Simulation summary

According to r2SCAN, Mg3Ag4Al (R-3m) has a ρ × λ (worst axis) of 12.7 ×10⁻¹⁶ Ω m².

According to r2SCAN, a-Si28.8Al5.5O65.8 (remark: a learned potential made the glass) has a static relative permittivity of 4.293.

At the r2SCAN+U level, SrNiSi2O6 (C2/c) shows an average on-site force constant of Sr of 140 N/m, an average on-site force constant of Ni of 186 N/m, an average on-site force constant of Si of 719 N/m and an average on-site force constant of O of 316 N/m.

At the r2SCAN+U+rVV10 level, SnV3Cl8 (R-3m) shows a modulus of the V atomic spin moment with SO coupling of 2.52 μ_B.